First-principles data

TiRhCuGa (F-43m), +2.4% biaxial strain in the (111) plane, other dimensions held; DFT-r2SCAN; density of states within about 0.2 eV of the Fermi level 0.773 states/eV per atom; mean Fermi velocity 3.002 10⁵ m/s; energy relative to the unstrained cell 19.19 meV/atom; mean in-plane stress, positive in tension 8.683 GPa
NiZnAl (Imma); SOGGA; density of states within about 0.2 eV of the Fermi level 0.365 states/eV per atom